First-principles data

compound & symmetry & method & result \\
\hline
TiGeSi & Fdd2 & PET-OMAD-S (machine-learned potential) & unit cell volume (Z = 8) 350.9 Å³ \\
Pb6SnS3Se4 & Cm & PBEsol & unit cell volume (28 atoms) 753.7 Å³ \\
SrMgSe2 & R3m & LDA & unit cell volume (hexagonal axes) 290.0 Å³; number of formula units Z 3 \\
Lu2MgS4 & Fd-3m & r2SCAN+rVV10 & unit cell volume 1298 Å³; number of atoms in the cell 56 \\